DFT results

Compound  Symmetry  Functional  Result
Cu2ZnSiS3Te  P1  GGA-PBEsol  cell volume (16 atoms) 312.3 Å³; volume per atom 19.52 Å³
Te8 Ti1 W1  P422  WC  cell volume (Z = 1) 287.2 Å³
Be2 Se2 Te3 Zn3  R3m  GGA-PBE  cell volume (hexagonal axes) 733.9 Å³; number of atoms in the cell 30
Rh1 Ru1 Sc1 Y1  F-43m  r²SCAN  cell volume 287.8 Å³; number of atoms in the cell 16
Al1 Fe4 Pb2 V1  R-3m  PET-OMat-S (machine-learned potential)  cell volume (hexagonal axes) 339.7 Å³; number of atoms in the cell 24
Al3 Ge2 Nb1 O14 Sr3  P321  MACE-MPA-0 (machine-learned potential)  cell volume 314.7 Å³; number of atoms in the cell 23; volume per atom 13.68 Å³
Ag2BaGeSe4  I222  r²SCAN  cell volume (Z = 2) 434.2 Å³; volume per atom 27.14 Å³
Ba1 F6 Hf1  Cmme  r²SCAN  cell volume 475.5 Å³; number of atoms in the cell 32; volume per atom 14.86 Å³